Calculated properties

According to r2SCAN, Cs2FeO4 in Pnma (remark: the magnetic order is undecided) has a total magnetic moment of 0.00 μB/formula unit.
According to r2SCAN, orthorhombic Cu1 O1 Zr3 in Cmcm, no. 63 has a total spin moment of 0.00 μB/formula unit.
According to r2SCAN, α-copper(II) orthovanadate (remark: other calculations of this phase find no net moment) has a net magnetic moment of 3.00 μB/formula unit.
According to HSE06, tetragonal O4 Rb3 Rh1 in I4/mmm, no. 139 (remark: other calculations of this phase find no net moment) has a total magnetic moment per formula unit of 2.0 μB.
According to r2SCAN, YPt8As2 in C2/m has a total spin moment of 0.00 μB/formula unit.
According to HSEsol, CaCu2O3 in Cmmm has a total spin moment of 0.00 μB per formula unit.
According to r2SCAN, rhombohedral Ru6 Sb3 Ti5 in R3m, no. 160 has a total magnetic moment of 0.00 μB per formula unit.
According to r2SCAN+U+rVV10, cubic Ba4 Fe6 O12 Te1 in I-43m, no. 217 has a net moment of 0.00 μB/formula unit.